Simulation summary

YbSbO4 (space group P-1) / r2SCAN / total magnetic moment: 1.00 μB/formula unit
V2Mn3Si2 (space group Immm) / r2SCAN (remark: the magnetic order is undecided) / total magnetic moment: 3.67 μB/formula unit